C₂Na₂Pt in P3̄m1, #164 by r²SCAN -> electron Frohlich coupling 0.490, electron polaron binding 12 meV, electron polaron mass 0.17 m_e, hole Frohlich coupling 1.28, hole polaron binding 34 meV, hole polaron mass 0.78 m_e
BiO₆Sr₂Ta in C2/m, #12 by r²SCAN -> electron Frohlich coupling 2.22, electron polaron binding 143 meV, electron polaron mass 0.83 m_e, hole Frohlich coupling 2.24, hole polaron binding 144 meV, hole polaron mass 0.83 m_e
alpha-NaFeO2-type HfN₂Sr by r²SCAN -> electron Frohlich coupling 0.888, electron polaron binding 58 meV, electron polaron mass 0.34 m_e, hole Frohlich coupling 1.13, hole polaron binding 74 meV, hole polaron mass 0.65 m_e
TiIrZnAl in F-43m by r²SCAN -> electron Frohlich coupling 0.594, electron polaron binding 14 meV, electron polaron mass 1.4 m_e, hole Frohlich coupling 0.463, hole polaron binding 11 meV, hole polaron mass 0.92 m_e
(H₃O)Al(H₅O₂)F₅·2H₂O in Pc, #7 by r²SCAN+rVV10 and r²SCAN -> electron Frohlich coupling 3.90, electron polaron binding 349 meV, electron polaron mass 1.3 m_e, hole Frohlich coupling 13.5, mean longitudinal polar phonon 85 meV
C10H12O14Y2 in P-1 by r²SCAN+rVV10 and r²SCAN -> electron Frohlich coupling 24.6, hole Frohlich coupling 8.05, mean longitudinal polar phonon 48 meV
AsCdGeP in I2₁2₁2₁, #24 by r²SCAN -> electron Frohlich coupling 0.068, electron polaron binding 2.2 meV, electron polaron mass 0.059 m_e, hole Frohlich coupling 0.132, hole polaron binding 4.2 meV, mean longitudinal polar phonon 32 meV
CaCuRhF6 in P42nm by r²SCAN -> electron Frohlich coupling 1.60, electron polaron binding 66 meV, electron polaron mass 3.2 m_e, hole Frohlich coupling 4.20, mean longitudinal polar phonon 40 meV
LiNbO3-type GeO₃Zn in R3c, #161 by r²SCAN -> electron Frohlich coupling 1.23, electron polaron binding 92 meV, electron polaron mass 0.32 m_e, hole Frohlich coupling 4.32, hole polaron binding 338 meV, hole polaron mass 9.8 m_e
Cs2TiGe3O9 in P63/m by r²SCAN -> electron Frohlich coupling 4.40, electron polaron binding 293 meV, mean longitudinal polar phonon 63 meV
N₂TeTh₂ in I4/mmm, #139 by r²SCAN -> electron Frohlich coupling 1.36, electron polaron binding 52 meV, electron polaron mass 0.76 m_e, hole Frohlich coupling 1.38, hole polaron binding 53 meV, hole polaron mass 0.67 m_e
ScTaIr2Sb2 in Pmn21 by r²SCAN -> electron Frohlich coupling 0.342, electron polaron binding 9.4 meV, electron polaron mass 0.64 m_e, hole Frohlich coupling 0.421, hole polaron binding 12 meV, hole polaron mass 0.77 m_e
Al₂Se₄Zn in Fd3̄m, #227 by r²SCAN -> electron Frohlich coupling 0.641, electron polaron binding 27 meV, electron polaron mass 0.48 m_e, hole Frohlich coupling 0.866, hole polaron binding 36 meV, hole polaron mass 0.64 m_e
Be₃Cd₄O₁₂Si₃Te in P4̄3n, #218 by r²SCAN -> electron Frohlich coupling 1.86, electron polaron binding 97 meV, electron polaron mass 0.54 m_e, mean longitudinal polar phonon 51 meV
KSmTe₂ in R3̄m, #166 by r²SCAN+rVV10 and r²SCAN -> electron Frohlich coupling 1.59, electron polaron binding 32 meV, electron polaron mass 0.65 m_e, hole Frohlich coupling 1.53, hole polaron binding 31 meV, hole polaron mass 0.65 m_e
SrMg2(AsO4)2 in P-1 by r²SCAN -> electron Frohlich coupling 2.46, electron polaron binding 140 meV, electron polaron mass 0.73 m_e, mean longitudinal polar phonon 55 meV